compound; space group; method; result
InSnSb; #107; r2SCAN; computed E_g 0.00 eV
Ag2In2TeSe3; C2; HSE06 with spin–orbit coupling; "intrinsic conductivity normalised by the scattering time τ along the axis of highest σ at 600 K 0.00083 ×10¹⁸ per Ω m s; intrinsic conductivity normalised by the scattering time τ along the axis of highest σ at 900 K 0.025 ×10¹⁸ per Ω m s; second-largest principal value of intrinsic σ/τ at 600 K 0.00078 ×10¹⁸ per Ω m s; second-largest principal value of intrinsic σ/τ at 900 K 0.024 ×10¹⁸ per Ω m s; undoped electrical conductivity normalised by relaxation time τ (third principal axis, 600 K) 0.00072 ×10¹⁸ per Ω m s; undoped electrical conductivity normalised by relaxation time τ (third principal axis, 900 K) 0.022 ×10¹⁸ per Ω m s"